Computed values

According to r2SCAN meta-GGA, AgAsS in Pnma has a lowest zone-center optical phonon frequency (negative if imaginary) of 14.58 cm⁻¹, a direction-averaged lattice contribution to the thermal conductivity at 300 K of 0.998 W/mK and a direction-averaged lattice contribution to the thermal conductivity at 300 K with every element isotopically pure of 1.000 W/mK.
According to r2SCAN meta-GGA, Mn<sub>2</sub>CoIrSi<sub>2</sub> in Pmn2<sub>1</sub> has a mass density of 8.75 g/cm³, an energy above the convex hull of competing phases of 18 meV atom⁻¹, an atomisation energy per atom of 5.18 eV per atom and an electronic density of states at the Fermi level N(E<sub>F</sub>) of 0.19 per eV per atom.
According to r2SCAN meta-GGA, Nd3Si2S8Br in C2/c (remark: without LO-TO splitting) has a highest Γ-point phonon frequency of 572 cm⁻¹.
At the DFT (PBEsol) level, Sr<sub>2</sub>Zn<sub>3</sub> in Immm shows a lowest zone-center optical phonon frequency (negative if imaginary) of 67.78 cm⁻¹.
According to r2SCAN meta-GGA, TiFeNi<sub>6</sub> in Fm-3m has a mass density of 8.48 g/cm³, an energy above the convex hull of competing phases of 51 meV atom⁻¹, an atomisation energy per atom of 4.91 eV per atom and an electronic density of states at the Fermi level N(E<sub>F</sub>) of 0.46 per eV per atom.
According to HSE06 hybrid DFT, Nb<sub>2</sub>MoPd in P4/mmm has a Θ<sub>D</sub> (elastic) of 326.7 K.
According to r2SCAN+U+rVV10, TlAgMnBr<sub>4</sub> in P2<sub>1</sub>/m has an electron density-of-states effective mass of 0.56 m_e, a conduction-band effective DOS at 300 K of 1e+19 cm^-3, a ΔE to next CB (same spin) of 0.19 eV, a hole effective mass of 2.0 m_e, a hole DOS mass m<sub>dh</sub> of 4.7 m_e and a hole effective density of states (Nv) at 300 K of 2.6e+20 cm^-3.
According to HSE06 hybrid DFT, Al<sub>4</sub>PAsBiSb in Pm (remark: doubtful) has an electron effective mass of 0.17 m_e.
According to r2SCAN+rVV10 shifted to the HSE06 gap, YAg<sub>3</sub>Te<sub>3</sub> in R-3 has a theoretical energy difference ΔE (absorption onset minus band gap) of 0.23 eV, a direct contribution to the absorption coefficient at 589 nm of 9.9 per μm and an ideal solar cell efficiency for a 0.5 μm thick absorber with direct absorption only of 21.9 %.
According to r2SCAN meta-GGA, La<sub>2</sub>Pt<sub>2</sub>Ge in Immm has a principal EFG component V<sub>zz</sub> at the La site of 8.16 ×10²¹ V/m², a magnitude of e²qQ/h at the La site of 40.6 MHz, a highest NQR transition frequency for La of 8.66 MHz, a principal EFG component V<sub>zz</sub> at the Ge site of -8.80 ×10²¹ V/m² and an EFG asymmetry (Ge) of 0.46.
According to r2SCAN+rVV10, Ca<sub>3</sub>BN<sub>3</sub>(110) (P4/mmm)/CuI(10-10) (P6<sub>3</sub>mc) has an ideal work of separation (W<sub>sep</sub>) of 0.853 J/m^2, a shortest nearest-neighbour distance across the interface of 1.84 Å and an interfacial dipole energy of -1.58 eV.
At the r2SCAN meta-GGA level, the (40-1) face of NiV<sub>2</sub>S<sub>4</sub> in C2/m (outermost layer a half layer of NiS<sub>2</sub>, subsurface V) shows a vacuum work function of 4.89 eV.
At the r2SCAN meta-GGA level, Ba<sub>6</sub>PdPtIn in P312 shows an ω<sub>p</sub> of 1.68 eV, an RMS Fermi velocity of 2.96 ×10⁵ m/s, a ρλ of 53.9 ×10⁻¹⁶ Ω m², a plasma frequency along the direction where it is lowest of 1.58 eV, a max. plasma freq. of 1.87 eV and a best-axis ρλ of 42.5 ×10⁻¹⁶ Ω m².
At the HSE06 hybrid DFT level, Pb<sub>5</sub>SSe<sub>4</sub> in Immm shows a formation energy from the elements of -0.60 eV per atom.
At the r2SCAN+D3(BJ)-ATM+SOC level, the (11-20) surface of Na2ThF6 in P-31m (8.4 Å film) shows a VBM depth below vacuum of 7.63 eV.
According to r2SCAN+rVV10, C<sub>6</sub>H<sub>18</sub>B<sub>3</sub>Cl<sub>6</sub>N<sub>3</sub>Si<sub>3</sub> in R3c has a ΔE(VB1–VB2) of 0.00 eV.
According to r2SCAN+rVV10 shifted to the HSE06 gap, IrAsCl2 in P3m1 has an ordinary refractive index at 589 nm of 2.79 and a c-axis refractive index at 589 nm of 2.57.
According to r2SCAN+rVV10 with HSE06 band edges, the Ca<sub>2</sub>SiO<sub>4</sub>(010) (Pnma)/MnTiO<sub>3</sub>(01-12) (R-3) heterojunction has a barrier height for holes going from Ca<sub>2</sub>SiO<sub>4</sub> to MnTiO<sub>3</sub> of -1.57 eV and a barrier height for electrons going from MnTiO<sub>3</sub> to Ca<sub>2</sub>SiO<sub>4</sub> of 1.01 eV.
At the r2SCAN meta-GGA level, Mg<sub>3</sub>Rh<sub>4</sub>Bi in R-3m shows a reflectance at 450 nm of 53 %, a reflectance at 550 nm of 56 %, a reflectance at 633 nm of 54 % and a reflectance at 650 nm of 55 %.
At the r2SCAN meta-GGA level, RhTaO<sub>4</sub> in Cmmm shows a 4d-projected local density of states at the Fermi level per eV per rhodium atom of 0.12, a 5d-projected local density of states at the Fermi level per eV per tantalum atom of 0.024 and a 2p-projected local density of states at the Fermi level per eV per oxygen atom of 0.020.
At the r2SCAN+rVV10 level, C<sub>5</sub>H<sub>9</sub>N<sub>9</sub>O<sub>2</sub>S in P-1 shows a bandgap pressure coefficient α<sub>P</sub> of -102 meV/GPa, a theoretical dE_g/d ln V of 1.57 eV, a theoretical direct band gap deformation potential ∂E<sub>g</sub>,dir/∂ln V of 1.03 eV and a B of 15.4 GPa.
At the r2SCAN+rVV10 level, Fr<sub>2</sub>Sr<sub>2</sub>BiSb in P4mm shows a principal EFG component V<sub>zz</sub> at the Sr site of 3.27 ×10²¹ V/m², an EFG asymmetry (Sr) of 0.42, a magnitude of e²qQ/h at the Sr site of 24.1 MHz, a highest NQR transition frequency for Sr of 3.96 MHz, a principal EFG component V<sub>zz</sub> at the Bi site of 10.5 ×10²¹ V/m² and an EFG asymmetry (Bi) of 0.00.
According to r2SCAN meta-GGA, the (114) surface of Mg2Ti3Rh2AuIn3 in I-4m2 (remark: may be polar) has a surface formation energy of 1.38 J/m^2.
According to r2SCAN meta-GGA, monoclinic Rb<sub>2</sub>KScF<sub>6</sub> has a compression modulus of 38 GPa.